Computed values

Task: estimate the r2SCAN result for a wolframite-type iron(II) molybdate(001) slab (9.8 Å film).
Answer: avg. NN distance r_NN 1.835 Å, vertical distance between the film's topmost and bottommost nuclei 10.06 Å and minimum nearest-neighbour distance 1.692 Å

Q: What does HSE06+D3 give for a sheet of Hf2SnSe6 (space group P-31m) (4 layers)?
A: The avg. NN distance r_NN is 2.674 Å, the distance between the outermost atomic planes is 22.36 Å and the mean interlayer distance is 6.410 Å.

Q: What does PBEsol give for a (110) slab of VPt8 (about 12 Å thick, with Ni for the outermost Pt)?
A: The avg. NN distance r_NN is 2.510 Å, the distance between the outermost atomic planes is 9.019 Å and the nearest-neighbour distance from a substitution site to the rest of the slab is 2.359 Å.

Q: What does HSE06 give for a post-perovskite magnesium metagermanate(110) slab (8.1 Å film)?
A: The avg. NN distance r_NN is 1.839 Å, the vertical distance between the film's topmost and bottommost nuclei is 7.432 Å and the minimum nearest-neighbour distance is 1.778 Å.

Task: estimate the r2SCAN result for Mo2Cu3Ag3 (space group No. 38) (on the lattice of Mo2Ru3Ag3).
Answer: avg. NN distance r_NN 2.661 Å and ⟨d⟩ from the Cu site to its 12 NNs 2.789 Å

Task: estimate the r2SCAN result for In5As4Sb (space group I-4) (+3.6% shear strain between [001] and [110]).
Answer: avg. NN distance r_NN 2.657 Å, d_min(Sb–first shell) 2.794 Å and longest Sb bond length in the first coordination shell 2.826 Å

Task: estimate the r2SCAN result for LuCuO3 (space group No. 167) (on the lattice of LaCuO3).
Answer: avg. NN distance r_NN 2.044 Å and ⟨d⟩ from the Lu site to its 9 NNs 2.577 Å

Q: What does r2SCAN give for a Pd3Ni(0001) slab (space group No. 194) (4.4 Å film)?
A: The avg. NN distance r_NN is 2.554 Å, the vertical distance between the film's topmost and bottommost nuclei is 2.232 Å and the minimum nearest-neighbour distance is 2.554 Å.

Q: What does r2SCAN give for Ba2AgAuSb2 (space group No. 7) (+1% uniaxial strain along [100], other dimensions held)?
A: The avg. NN distance r_NN is 3.058 Å, the d_min(Sb–first shell) is 2.763 Å and the longest Sb bond length in the first coordination shell is 2.788 Å.

Q: What does r2SCAN give for palladium diphosphide (space group No. 15) (on the lattice of NiP2)?
A: The avg. NN distance r_NN is 2.154 Å and the ⟨d⟩ from the Pd site to its 4 NNs is 2.225 Å.

Task: estimate the HSE06 result for Tl2PdF3Br (space group No. 38) (+6.75% shear strain between [001] and [100]).
Answer: avg. NN distance r_NN 2.278 Å, d_min(Pd–first shell) 1.968 Å and longest Pd bond length in the first coordination shell 2.016 Å

Task: estimate the r2SCAN result for the (001) surface of Sc4FeBi (space group C2/c) (7.7 Å film).
Answer: avg. NN distance r_NN 2.567 Å, vertical distance between the film's topmost and bottommost nuclei 6.755 Å and minimum nearest-neighbour distance 2.375 Å

Task: estimate the PBEsol result for HNiOF (space group No. 160) (spins up-up-down-down).
Answer: avg. NN distance r_NN 1.392 Å

Q: What does r2SCAN+D3(BJ) give for TiPt2Se3Te3 (space group No. 157) (+2.4% biaxial strain in the (0001) plane, other dimensions held)?
A: The avg. NN distance r_NN is 2.584 Å, the d_min(Te–first shell) is 2.664 Å and the longest Te bond length in the first coordination shell is 2.864 Å.

Q: What does r2SCAN give for a VIr8(100) slab (space group No. 139) (8.1 Å film)?
A: The avg. NN distance r_NN is 2.591 Å, the vertical distance between the film's topmost and bottommost nuclei is 6.593 Å and the minimum nearest-neighbour distance is 2.546 Å.

Q: What does PBEsol give for Sr4Pd3Sn (space group No. 25) (on the lattice of Sr4Ag3Sn)?
A: The avg. NN distance r_NN is 2.971 Å and the ⟨d⟩ from the Pd site to its 2 NNs is 2.761 Å.